r²SCAN+SOC gives Li3CeCl7 in Cm a valence spin splitting of 6 meV, a conduction spin splitting of 17 meV and a conduction spin splitting coefficient α of 0.06 eV Å.

r²SCAN+SOC gives C9H11Cl3N2O5 in P-1, triclinic a valence spin splitting of 0.00 meV, a valence spin splitting coefficient α of 0.00 eV Å, a conduction spin splitting of 0.00 meV and a conduction spin splitting coefficient α of 0.00 eV Å.

r²SCAN+SOC predicts that NbO2 in P21/c, monoclinic has a valence spin splitting of 0.00 meV, a valence spin splitting coefficient α of 0.00 eV Å, a conduction spin splitting of 0.00 meV and a conduction spin splitting coefficient α of 0.00 eV Å.

r²SCAN+SOC predicts that PtF4 in Fdd2, orthorhombic has a valence spin splitting of 160 meV and a conduction spin splitting of 16 meV.

r²SCAN+SOC predicts that Cs2Rb2BeSb2 in R-3m has a valence spin splitting of 0.00 meV, a valence spin splitting coefficient α of 0.00 eV Å, a conduction spin splitting of 0.00 meV and a conduction spin splitting coefficient α of 0.00 eV Å.

r²SCAN+SOC gives Y4GeO8 in Pnma, orthorhombic a valence spin splitting of 0.00 meV, a valence spin splitting coefficient α of 0.00 eV Å, a conduction spin splitting of 0.00 meV and a conduction spin splitting coefficient α of 0.00 eV Å.

r²SCAN+SOC gives Na2RhO2F in P-3m1, trigonal a valence spin splitting of 0.00 meV, a valence spin splitting coefficient α of 0.00 eV Å, a conduction spin splitting of 0.00 meV and a conduction spin splitting coefficient α of 0.00 eV Å.

r²SCAN+SOC gives La3NBr6 in Pbca, orthorhombic a valence spin splitting of 0.00 meV, a valence spin splitting coefficient α of 0.00 eV Å, a conduction spin splitting of 0.00 meV and a conduction spin splitting coefficient α of 0.00 eV Å.